First-principles data

formula; symmetry; system; functional; remark; formation energy with Fermi level in mid gap [eV]
LaAgOTe; P4/nmm; La on Ag's site, in the growth that favours it most; r2SCAN with HSE06 band edges; -; 3.80
Mg2ZnS3; Cc; S vacancy (V_S), under growth conditions most conducive to the defect, on the 4a site at (0.38, 0.08, 0.13); r2SCAN with HSE06 band edges; -; 2.23
Be2C; Fm-3m; interstitial C, in the growth that favours it most; r2SCAN with HSE06 band edges; -; 6.81
BiSc(BO3)2; R-3; Si on B's site, in the growth that favours it most; r2SCAN with HSE06 band edges; -; 2.52
Tl2SiS3; P-1; Si-on-S antisite defect (Si_S), 2i site at (0.48, 0.75, 1.0), under the growth conditions most favorable for the defect; r2SCAN+rVV10 with HSE06 band edges; -; 2.32
ZrSiO4; I4_1/amd; interstitial Zr (Zr_i), at the chemical potential limit most favorable to the defect; r2SCAN with HSE06 band edges; -; 4.06
Si-I; -; Mo interstitial (Mo_i), at the chemical potential limit most favorable to the defect; r2SCAN with HSE06 band edges; -; 3.71
Sr3B2S6; C2/c; La-on-Sr substitution (La_Sr), 8f site at (0.16, 0.49, 0.59), most favorable growth conditions for the defect; r2SCAN with HSE06 band edges; further charges may be stable; 0.50
SrMg2Sb2; P-3m1; Al-on-Mg substitution (Al_Mg), at the chemical potential limit most favorable to the defect; r2SCAN+rVV10 with HSE06 band edges; -; 0.26
LaCO; C2/m; Cl-on-O substitution (Cl_O), at the chemical potential limit most favorable to the defect; r2SCAN with HSE06 band edges; -; 0.76
Ruddlesden-Popper SrLa2Al2O7; I4/mmm; Tb-on-La substitution (Tb_La), at the chemical potential limit most favorable to the defect; r2SCAN with HSE06 band edges; -; 0.10
tetragonal Cu2S; -; Br-on-S substitution (Br_S), at the chemical potential limit most favorable to the defect; r2SCAN with HSE06 band edges; -; 1.50